First-principles data

At the rSCAN level, ScAlN$_2$ (R-3m) shows a unit cell volume (hexagonal axes, 12 atoms) of 117.5 Å³ and a volume per atom of 9.796 Å³.

According to r2SCAN meta-GGA, NbCrRuZn (F-43m) has a unit cell volume of 233.6 Å³, a number of formula units Z of 4 and a volume per atom of 14.60 Å³.

According to r2SCAN meta-GGA, MgV$_2$O$_6$ (P2$_1$) has a unit cell volume (Z = 2) of 201.4 Å³.

According to r2SCAN+rVV10, K$_2$Nb$_3$Se$_6$ (Amm2) has a unit cell volume (44 atoms) of 1064 Å³ and a volume per atom of 24.18 Å³.

At the r2SCAN meta-GGA level, Li4H (Pm-3m) shows a unit cell volume (Z = 1) of 75.55 Å³.

At the r2SCAN meta-GGA level, La$_2$PdNiBi$_2$ (P-6m2) shows a unit cell volume of 155.6 Å³, a number of formula units Z of 1 and a volume per atom of 25.94 Å³.

According to PET-MAD-S 1.6+D3(BJ) (machine-learned potential), Cd2PCl (P3m1) has a unit cell volume (Z = 1) of 108.6 Å³.

At the r2SCAN+rVV10 level, PbBe(OH)$_4$ (C2) shows a unit cell volume (Z = 2) of 176.6 Å³ and a volume per atom of 8.830 Å³.

According to PET-OMat-S (machine-learned potential), Ir$_4$GeSi$_3$ (Pm) has a unit cell volume of 119.5 Å³ and a number of formula units Z of 1.

According to HISS, VB4 (Immm) has a unit cell volume of 76.28 Å³ and a number of atoms in the cell of 10.

According to MACE-MPA-0 (machine-learned potential), NiAl (P2$_1$3) has a unit cell volume of 98.18 Å³, a number of formula units Z of 4 and a volume per atom of 12.27 Å³.

According to r2SCAN+U, Mn$_2$WO$_5$ (Pbca) has a unit cell volume (Z = 8) of 833.9 Å³.

At the r2SCAN meta-GGA level, Ti$_8$CuAgZn$_2$ (I4/mmm) shows a unit cell volume (24 atoms) of 387.0 Å³.

At the r2SCAN meta-GGA level, Ti$_3$GaAl$_2$ (P4/mmm) shows a unit cell volume (6 atoms) of 95.16 Å³.

According to r2SCAN meta-GGA, Ba$_2$Mg$_3$Ag$_2$ (C2/m) has a unit cell volume of 420.6 Å³ and a number of atoms in the cell of 14.

According to PBE0, Y$_7$GeSi$_8$O$_{27}$N (P1) has a unit cell volume of 551.8 Å³ and a number of formula units Z of 1.

According to r2SCAN meta-GGA, NiRh$_3$Zn$_4$ (P4/mmm) has a unit cell volume of 103.0 Å³ and a number of atoms in the cell of 8.

According to GGA-PBE, HfZrO$_4$ (Pban) has a unit cell volume of 135.3 Å³, a number of atoms in the cell of 12 and a volume per atom of 11.28 Å³.

At the r2SCAN meta-GGA level, Y3ScO6 (Ibca) shows a unit cell volume (Z = 8) of 1132 Å³ and a volume per atom of 14.15 Å³.

According to DFT-LDA, CdI2-type PtSe$_2$ has a unit cell volume of 57.47 Å³ and a number of atoms in the cell of 3.

According to PET-MAD-S 1.6 (machine-learned potential), V3RuN (Pm-3m) has a unit cell volume of 58.83 Å³ and a number of formula units Z of 1.

According to r2SCAN meta-GGA, stannite-type CuZn$_2$GaSe$_4$ has a unit cell volume of 356.0 Å³ and a number of atoms in the cell of 16.

At the r2SCAN+rVV10 level, MnInSn2Se4 (P2/m) shows a unit cell volume of 196.2 Å³, a number of atoms in the cell of 8 and a volume per atom of 24.52 Å³.

At the GGA-PBEsol level, ScPdGa (P-6m2) shows a unit cell volume of 50.67 Å³ and a number of formula units Z of 1.

At the HSE06+D3(BJ) level, AsN (C2/m) shows a unit cell volume of 180.0 Å³ and a number of formula units Z of 4.

At the PET-OMAD-S (machine-learned potential) level, ScAu$_2$Ga (Fm-3m) shows a unit cell volume (Z = 4) of 276.3 Å³ and a volume per atom of 17.27 Å³.

At the r2SCAN+D3(BJ) level, NbMoSe4 (Pm) shows a unit cell volume of 126.1 Å³ and a number of formula units Z of 1.

According to r2SCAN meta-GGA, Ta$_2$CoAu (P4/nmm) has a unit cell volume of 128.7 Å³ and a number of atoms in the cell of 8.

At the GGA-PBE level, Ta$_3$TiC$_4$ (Pm-3m) shows a unit cell volume of 88.00 Å³ and a number of formula units Z of 1.

At the GGA-PBEsol level, LuNi$_2$B$_2$C (I4/mmm) shows a unit cell volume (12 atoms) of 123.3 Å³ and a volume per atom of 10.27 Å³.

According to PET-OMAD-S (machine-learned potential), ZnBi (Pbca) has a unit cell volume (16 atoms) of 419.6 Å³.

At the GGA-PBEsol level, Ti2Pt2In (P4/mbm) shows a unit cell volume of 167.3 Å³, a number of formula units Z of 2 and a volume per atom of 16.73 Å³.